Calculated properties

Formula & Symmetry & Method & Result \\
\hline
Hf2SnAs3 & P-4m2 & SevenNet-0 (machine-learned potential) & volume of the conventional unit cell 121.5 Å³; number of formula units Z 1 \\
Sr$_3$Ni$_2$As$_4$ & C2/m & r²SCAN & volume of the conventional unit cell (Z = 2) 405.7 Å³; volume per atom 22.54 Å³ \\
Ba$_3$Lu$_4$O$_9$ & R3 & PBEsol+D3(BJ) & unit cell volume (hexagonal axes) 750.6 Å³; number of formula units Z 3 \\
InN & P$\bar{6}$m2 & PET-MAD-S 1.6 (machine-learned potential) & cell volume V 26.16 Å³; number of formula units Z 1; volume per atom 13.08 Å³ \\
stishovite (SiO2) & P42/mnm & rigid-ion Morse (force field) & cell volume V (6 atoms) 50.12 Å³ \\
TiPdGe & P$\bar{6}$2m & GGA-PBEsol & volume of the unit cell (9 atoms) 137.1 Å³ \\
Na$_2$MgSbH & P4/mmm & vdW-DF2 & conventional cell volume (5 atoms) 102.7 Å³ \\
CuAl$_2$ & P$\bar{3}$m1 & GGA-PBEsol & unit-cell volume 42.98 Å³; number of formula units Z 1; volume per atom 14.33 Å³ \\
MgHgCd$_2$S$_4$ & I$\bar{4}$2m & r2SCAN+rVV10 & volume of the conventional unit cell 391.7 Å³; number of formula units Z 2 \\
K2Ti2O5·2H2O & C2/m & r2SCAN+rVV10 & unit-cell volume (30 atoms) 353.1 Å³ \\
Cs$_2$CdGe$_3$S$_8$ & P2$_1$2$_1$2$_1$ & rVV10 & unit cell volume (Z = 4) 1580 Å³ \\
LiAs$_2$PO$_7$ & P2$_1$ & r²SCAN & cell volume (Z = 2) 302.9 Å³; volume per atom 13.77 Å³ \\
TaWMoS$_6$ & Cm & r2SCAN+D3(BJ) & volume of the unit cell 328.7 Å³; number of formula units Z 2 \\
GaB$_5$N$_3$Sb$_3$ & Cm & PET-OMAD-S (machine-learned potential) & volume of the unit cell (24 atoms) 368.5 Å³ \\
Sc$_5$Pt$_4$Sn & P4/mmm & r²SCAN & volume of the conventional unit cell 187.8 Å³; number of formula units Z 1 \\
VPt$_3$ & P6$_3$/mmc & SevenNet-0 (machine-learned potential) & volume of the conventional unit cell (Z = 2) 120.0 Å³ \\
Ba$_2$SrCr$_2$O$_8$ & P1 & r2SCAN+U & unit cell volume 196.3 Å³; number of formula units Z 1; volume per atom 15.10 Å³ \\
Ni$_4$BeHg$_2$Zn$_2$ & I4/mmm & r²SCAN & volume of the unit cell 234.7 Å³; number of atoms in the cell 18 \\
MgBeMn4Se6 & P3m1 & r²SCAN & volume of the unit cell (12 atoms) 294.0 Å³ \\
GaAlSb$_2$ & P3m1 & GGA-PBE & unit cell volume 120.5 Å³; number of formula units Z 1 \\
ZrHfO4 & Pnc2 & PBE+U+D3(BJ)-ATM & conventional cell volume (12 atoms) 149.4 Å³ \\
NaTaO$_3$ & Cmcm & r2SCAN+rVV10 & cell volume V 466.4 Å³; number of formula units Z 8 \\
TaRuAu & I4mm & GGA-PBEsol & cell volume (Z = 2) 96.26 Å³; volume per atom 16.04 Å³ \\
BaSr$_3$F$_8$ & C2/m & PBE+D3 & volume of the unit cell 425.6 Å³; number of formula units Z 2; volume per atom 17.74 Å³ \\